Simulation summary

With r2SCAN+rVV10 with HSE06 band edges, we obtain for a vacant Se site (Va_{Se}) in InAsSe₃ [Cmc2₁] (4a site at x = 0, y = 0.08, z = 0.34, growth conditions giving the lowest defect formation energy) (remark: further charges may be stable) an energy of formation for net charge -4 with the electron chemical potential at the VBM of 6.25 eV.

With DFT (r2SCAN), we obtain for K₂PdH₂F₈ [P2₁/c] a magnitude of the H quadrupole coupling constant of 0.220 MHz and a highest-frequency H NQR line of 0.166 MHz.